## tetragonal La₅Sn₃ in I4/mcm, tin-119 Mössbauer spectra
r2SCAN results
mean isomer shift against CaSnO3 or SnO2: 1.87 mm/s

## orthorhombic Ti₁₂Sn₃Bi in Pmmm, tin-119 Mössbauer spectra
r2SCAN results
mean isomer shift against CaSnO3 or SnO2: 1.47 mm/s

## tetragonal Ca₂Rh₄InSn₃ in P4̄m2, tin-119 Mössbauer spectra
r2SCAN results
mean isomer shift against CaSnO3 or SnO2: 1.69 mm/s

## rhombohedral BaSnO₃ (barium stannate) in R3̄m, tin-119 Mössbauer spectra
r2SCAN results
mean isomer shift against CaSnO3 or SnO2: 0.21 mm/s

## Ca3Au7Sn4 in Imm2, 119Sn Mössbauer spectrum
r2SCAN results
mean isomer shift against CaSnO3 or SnO2: 1.90 mm/s

## Rb6Zn4Sn5S17 in I-4m2, 119Sn Mössbauer spectrum
r2SCAN+rVV10 results
mean isomer shift against CaSnO3 or SnO2: 1.30 mm/s

## monoclinic Mn₃Cr₃Sn₂O₁₆ in Cm, tin-119 Mössbauer spectra
r2SCAN results
mean isomer shift against CaSnO3 or SnO2: 0.20 mm/s

## tetragonal La₂Ir₄AlSn₃ in P4̄m2, tin-119 Mössbauer spectra
r2SCAN results
mean isomer shift against CaSnO3 or SnO2: 1.50 mm/s